Calculated properties

DFT-PBEsol gives NbCo₄Al₃ intermetallic (P4/mmm, #123) a cell volume (Z = 1) of 94.61 Å³ and a volume per atom of 11.83 Å³. DFT-r2SCAN predicts that O1-NiO₂ (P3̄m1, #164) has a cell volume of 30.75 Å³ and a number of formula units Z of 1. Hartree-Fock predicts that CdZn₂In₂O₆ (cadmium zinc indium oxide) (R3m, #160) has a cell volume (hexagonal axes, 33 atoms) of 447.0 Å³. DFT-PBE predicts that Li₂MgCl₄ (lithium magnesium chloride) (Imma, #74) has a cell volume of 581.3 Å³ and a number of formula units Z of 4. DFT-HSE06 predicts that ScAgSnS₄ (scandium silver tin sulfide) (Imma, #74) has a cell volume of 624.5 Å³ and a number of formula units Z of 4. PBE+D3(BJ) predicts that Sb₂BP₂As (Cm, #8) has a cell volume (Z = 4) of 523.0 Å³. rMS-RPBEl predicts that FrRbKNaOBr₂ (Imm2, #44) has a cell volume (14 atoms) of 516.1 Å³. DFT-r2SCAN predicts that GdRuGe (gadolinium ruthenium germanide) (Pnma, #62) has a cell volume (12 atoms) of 227.3 Å³. DFT-HSE06 gives HfCo4Zn (F-43m) (remark: doubtful) a cell volume of 328.2 Å³ and a number of formula units Z of 4. DFT-PBE gives rock-salt BaO (Fm-3m) a cell volume (Z = 4) of 172.9 Å³. r²SCAN+rVV10 gives C36H28CuN2O2 (P-1) a cell volume of 654.8 Å³ and a number of formula units Z of 1. DFT-r2SCAN predicts that Zr₂CoAl₈ intermetallic (P4/mmm, #123) has a cell volume (11 atoms) of 179.9 Å³.